Simulation summary

r2SCAN predicts that Zn2Ba4Si21 [Ama2] has a N(E_F) of 0.46 per eV per atom. HSE06 predicts that an actinium antisite on the bismuth site (Ac_Bi) in Bi3AcS6 [P2_1/m] (Wyck. 2e, frac. coords [0.81, 0.25, 0.52]) (remark: further charges may be stable) has a (2+/0) charge transition level above the VBM of 0.15 eV and a (2+/0) charge transition level below the CBM of 1.89 eV. r2SCAN gives Hf4C3S [R-3m] an average Bader volume of Hf of 11.8 Å³, an average Bader volume of C of 14.2 Å³ and an average Bader volume of S of 20.8 Å³. r2SCAN + SOC predicts that mobile holes (h⁺) in SnSrS3 [Pnma] (remark: The undoped crystal's own electrons and holes change the coefficient by 10 μV/K or more up to 10¹⁸ per cm³ at 900 K, and the second set's often at heavier doping and lower temperature too. Those values hang on the gap, and on giving electrons and holes the same relaxation time. r2SCAN usually makes a gap too narrow. HSE06 gives these bands a gap of 1.61 eV) has a S at carrier concentration 1e+18 cm⁻³ and T = 600 K of 686 uV/K, a S at carrier concentration 1e+19 cm⁻³ and T = 600 K of 488 uV/K, a S at carrier concentration 1e+20 cm⁻³ and T = 600 K of 290 uV/K and a S at carrier concentration 1e+21 cm⁻³ and T = 600 K of 102 uV/K. r2SCAN with HSE06 band edges gives silver substituting for cadmium (Ag_Cd) in CdNa6Cl8 [Fm-3m] (growth conditions giving the lowest defect formation energy) (remark: further charges may be stable) an energy of defect formation with the Fermi level at the gap centre of 0.50 eV. HSE06 predicts that BaCu2Sn2 [C2/m] has an enthalpy of formation of -0.39 eV/atom. r2SCAN predicts that RhAu2Zn6 [C2/m] has an interband part of Im ε(ω) at a photon energy of 3 eV of 14 and an interband part of Im ε(ω) at a photon energy of 5 eV of 6.5. r2SCAN predicts that Nb5PdAu4 [P4/mmm] has a Nb 4d PDOS per atom integrated over occupied states of 4.3, a normalized first moment of the occupied Nb 4d projected density of states about E_F of -2.24 eV, a Pd 4d PDOS per atom integrated over occupied states of 9.1, a normalized first moment of the occupied Pd 4d projected density of states about E_F of -3.75 eV, an Au 5d PDOS per atom integrated over occupied states of 9.5 and a normalized first moment of the occupied Au 5d projected density of states about E_F of -5.44 eV. r2SCAN gives the (0 0 1) Zn3LaCa surface [Cmcm] (top layer Zn3LaCa, then Zn3LaCa) an outward relaxation of surface Ca atoms relative to the slab center of -0.06 Å, an outward relaxation of surface La atoms relative to the slab center of -0.15 Å and an outward relaxation of surface Zn atoms relative to the slab center of -0.16 Å. r2SCAN gives CuSrF6 [P-1] a distance to the convex hull of 0.0 meV per atom, a cohesive energy (E_coh) of 3.80 eV/atom and a ρ of 4.54 g/cm³. HSE06 gives SnGaAgSiP4 [Pc] a computed VBM–CBM gap of 1.31 eV. r2SCAN gives ordered In0.375Ga0.625P0.25As0.75 [R3m] (at 2 gigapascals) a volume strain ε_V of -2.739 %.